Computed values

rhombohedral F6IrRa (R-3)
functional: DFT (r2SCAN)
E_hull: 0.0 meV/atom
atomisation energy per atom: 4.44 eV per atom
ρ_calc: 7.31 g/cc
formation energy with SOC: -2.733 eV per atom

tetragonal AsCaMg2N (P4/mmm)
functional: DFT (r2SCAN)
E_hull: 92 meV/atom
atomisation energy per atom: 3.63 eV per atom
ρ_calc: 3.46 g/cc

tetragonal PtRuSc2 (P4/mmm)
functional: DFT (r2SCAN)
avg. Bader charge (Sc): 1.58 e
avg. Bader charge (Ru): -1.52 e
avg. Bader charge (Pt): -1.63 e

rhombohedral B36CMg3Si9 (R3m), n-type carriers
functional: r2SCAN+SOC
max. power factor/τ (T = 300 K): 8.5 ×10¹⁰ W/(m K² s)
max. power factor/τ (T = 600 K): 21 ×10¹⁰ W/(m K² s)
max. power factor/τ (T = 900 K): 33 ×10¹⁰ W/(m K² s)

monoclinic molybdenum diarsenide (MoAs2) (C2/m), C2 starting geometry
functional: PET-OMAD-S (machine-learned potential)
K0: 144 GPa

cubic AlW3(2 2 1) surface (Pm-3n)
functional: DFT (r2SCAN)
specific surface energy: 3.39 J/m2

NaMoO(PO4) (C2/c)
functional: r2SCAN+U shifted to the HSE06 gap
optical permittivity ε_opt: 10.8
optical anisotropy Δn in the long-wavelength limit: 3.274
Δn(589 nm): 1.604
photon energy hν at the 1 per micron onset of direct absorption: 0.84 eV
calculated absorption edge offset above Eg: 0.01 eV

monoclinic Al7BN8 (Cm), carbon interstitial defect (C(i))
functional: r2SCAN with HSE06 band edges
zero-phonon line for hole capture in charge state 0: 2.59 eV
average phonon energy ⟨ħω⟩ for hole trapping at a defect of charge 0: 100 meV
classical hole capture barrier (q = 0): 0.51 eV
peak photon energy emitted if hole capture by the 0 charge state is radiative: 1.49 eV